| compound | space group | method | remark | direct absorption edge (α = 1 μm⁻¹) [eV] | calculated absorption threshold measured from the band-gap energy [eV] | direct absorption edge (α = 10 μm⁻¹) [eV] | α at 589 nm (direct transitions only) [per μm] | limiting efficiency of a 0.5-micrometre-thick solar cell based on the direct absorption spectrum [%] |
|---|---|---|---|---|---|---|---|---|
| monoclinic CdNpBr₆ | C2/m | r2SCAN+rVV10 shifted to the HSE06 gap | - | 3.01 | 0.17 | 3.43 | 0.00 | 3.9 |
| triclinic ordered Sr₀.₅Ca₁.₅LaSbO₆ | P1 | r2SCAN shifted to the HSE06 gap | - | 6.09 | 0.37 | 6.33 | 0.00 | 0.0 |
| tetragonal ordered Ba₀.₂₅Ca₀.₇₅S | P4/mmm | r2SCAN+rVV10 shifted to the HSE06 gap | - | 3.22 | 0.07 | 4.27 | 0.00 | 2.6 |
| DySnF7 | P21 | r2SCAN shifted to the HSE06 gap | 4f levels left out | 7.74 | 0.30 | 8.38 | 0.00 | 0.0 |
| cotunnite-type SrH2 | Pnma | r2SCAN shifted to the HSE06 gap | - | 4.92 | 0.75 | 4.99 | 0.00 | 0.0 |
| triclinic Ca₂Ge(PO₄)₂·2H₂O | P1̄ | r2SCAN shifted to the HSE06 gap | - | 5.46 | 0.28 | 5.64 | 0.00 | 0.0 |
| trigonal Ba₃SrSb₂O₉ | P3̄m1 | r2SCAN shifted to the HSE06 gap | - | 3.46 | 0.72 | 4.63 | 0.00 | 1.3 |
| tetragonal K₂CdBr₂F₂ | I4/mmm | r2SCAN+rVV10 shifted to the HSE06 gap | - | 4.81 | 0.11 | 5.81 | 0.00 | 0.0 |
| Ba2Pb(OH)6 | R-3 | r2SCAN+rVV10 shifted to the HSE06 gap | - | 4.50 | 0.52 | 4.53 | 0.00 | 0.0 |
| monoclinic Li₂S₅O₁₆ | C2/c | r2SCAN shifted to the HSE06 gap | - | 7.50 | 0.58 | 8.34 | 0.00 | 0.0 |
| orthorhombic Cs₂VF₆ | Immm | r2SCAN+U shifted to the HSE06 gap | - | 6.27 | 2.95 | 6.52 | 0.00 | 0.2 |
| trigonal K₃YTa₂O₈ | P3̄m1 | r2SCAN shifted to the HSE06 gap | - | 6.15 | 0.29 | 6.70 | 0.00 | 0.0 |